First-principles data

Within HSE06 + spin-orbit coupling, conduction-band electrons in USb2O6 (space group C2/m) (remark: The electrons are so heavy that they may hop rather than move in bands, which the calculation assumes) is found to have a peak thermoelectric power factor per relaxation time at room temperature of 6.8 ×10¹⁰ W/(m K² s), a peak thermoelectric power factor per relaxation time at 600 K of 4.5 ×10¹⁰ W/(m K² s) and a peak thermoelectric power factor per relaxation time at 900 K of 3.6 ×10¹⁰ W/(m K² s). Within r2SCAN, Ag2Rh3O8 (space group C2/m) is found to have a mean Bader effective charge QB of Ag of 0.94 e, a mean Bader effective charge QB of Rh of 1.67 e and a mean Bader effective charge QB of O of -0.86 e. Na3TcN3 (space group P21/c) was studied in an optimally tuned hybrid (PBE-based, with a spin-orbit correction), where its computed optimally tuned hybrid-functional separation between the lowest direct gap and the fundamental gap equals 0.18 eV. Pr8B7Cl7 (space group P-1) was studied in r2SCAN, where its 24 component of the elastic stiffness tensor in Voigt notation equals 2.2 GPa, its 25 component of the elastic stiffness tensor in Voigt notation equals -0.1 GPa, its 26 component of the elastic stiffness tensor in Voigt notation equals 0.0 GPa, its 34 component of the elastic stiffness tensor in Voigt notation equals 6.7 GPa, its 35 component of the elastic stiffness tensor in Voigt notation equals -0.2 GPa and its 36 component of the elastic stiffness tensor in Voigt notation equals -0.1 GPa. LaHf2Sn (space group Cmcm) was studied in r2SCAN, where its magnetic moment per atom equals 0.00 μ_B/atom. Within PBEsol, Ge2Si9C5 (space group R3m) is found to have a cell volume per atom of 14.2 Å³/atom. TlLaTiO4 (space group P4/nmm) was studied in r²SCAN+rVV10, where its ΔEf equals -3.04 eV per atom. BiAuS2 (space group R-3m) was studied in r²SCAN+rVV10 shifted to the HSE06 gap, where its computed E_onset − Eg equals 0.98 eV, its energy at which direct absorption first reaches 10 per micrometre equals 2.89 eV, its α at 589 nm (direct transitions only) equals 0.00 per μm and its ideal solar cell efficiency for a 0.5 μm thick absorber with direct absorption only equals 7.2 %. Within LDA, YCl (space group R-3m) (remark: doubtful: a missing or small moment may come from starting with too little spin, or none) is found to have an average DOS within approximately ±0.2 eV of the Fermi level of 1.824 states/eV per atom and a mean Fermi velocity ⟨vF⟩ of 0.768 10⁵ m/s. Within r²SCAN+rVV10, the La2Si2O7 (011) [P21/c]/HfZrO4 (001) [P-1] [baddeleyite (001)] interface is found to have an interface separation energy of 1.20 J/m^2, a shortest interatomic distance across the interface of 2.19 Å and an interfacial dipole shift of -2.43 eV. Within r²SCAN+rVV10 with HSE06 band edges, a Ti3SiC2 (0001) [P63/mmc]/Pr2O2Te (103) [I4/mmm] Schottky contact (remark: this method failed a lab check: a barrier's change between two metals on one substrate; 4f levels left out) is found to have an n-type Schottky barrier of 0.18 eV and a p-type Schottky barrier of 2.06 eV. Within r²SCAN shifted to the HSE06 gap, RbNbO(SO4)2 (space group Pnma) is found to have a refractive index na at 589 nm of 1.68, a n (E ∥ b, λ = 589 nm) of 1.70 and a refractive index for 589 nm light polarised parallel to the c-axis of 1.73. Within r²SCAN+rVV10, SrP (space group P-62m) is found to have a mean Bader effective charge QB of Sr of 1.41 e and a mean Bader effective charge QB of P of -1.41 e. Within r2SCAN, Sb at the As position (Sb(As)) (site 3 of 5) in Al2B4PAs5 (space group Cm) (site fraction 1/15) is found to have a substitutional energy of 0.93 eV. Nb4WGe3 (space group I4/mcm) was studied in r2SCAN, where its unscreened free-carrier plasma energy ħω_p equals 3.33 eV, its minimum unscreened ħω_p over polarizations equals 3.08 eV, its energy of the lowest-lying plasmon equals 20.77 eV, its opaque-surface solar absorptance α_sol equals 43 %, its T_vis of a 10 nm film equals 19 % and its spectral extent of optical hyperbolicity equals 0.00 eV. NaLiPu2Br8 (space group P2/m) was studied in HSE06, where its computed minimum vertical gap between the valence and conduction bands equals 3.44 eV. Within HSE06 + spin-orbit coupling, p-type carriers in ZnSc2S4 thiospinel is found to have a (PF/τ)_max (300 K, abs(S) ≥ 100 μV/K) of 9.6 ×10¹⁰ W/(m K² s). LaFClI (space group R3m) (-1.5% equibiaxial strain in (0001)) was studied in PBEsol+D3, where its cell volume per atom equals 25.5 Å³/atom. CsKSnF6 (space group P312) was studied in r2SCAN, where its energy above hull (E_hull) equals 37 meV per atom, its cohesive energy equals 4.08 eV per atom, its crystallographic density Dx equals 3.27 g/cm3 and its energy of formation including the spin-orbit interaction equals -2.962 eV per atom. Within HSE06, Zr at the Al position (Zr(Al)) in aluminum nitride (AlN) is found to have a free-to-bound emission linewidth at room temperature (hole capture in charge state 0) of 0.62 eV. Zr4Cd2O (space group C2/m) was studied in r²SCAN, for the best-conducting or the mean polarisation, where its lowest plasmon energy (best-conducting or mean polarization) equals 14.87 eV. Y4Au2ZnGa (space group R-3m) was studied in r2SCAN, where its crystallographic density Dx equals 7.956 g/cm3, its average nearest-neighbor distance equals 3.057 Å, its lattice parameter along the a axis equals 5.060 Å, its c lattice constant equals 24.98 Å and its average distance from the Au site to its 14 nearest neighbors equals 3.314 Å. The (0001) surface of Mg2Rh3Te (space group P-3m1) (ending in half a plane of Te over Rh) was studied in r2SCAN, where its Rh magnetic moment (topmost sites, within atomic spheres) equals 0.00 Bohr magnetons. Neutral antisite Ga on the Pt sublattice (Ga(Pt)) in Hf4PtGa3 (space group Pmm2) (32-atom host supercell) was studied in r²SCAN+SOC, where its average DOS within approximately ±0.4 eV of the Fermi level equals 0.553 states/eV per atom.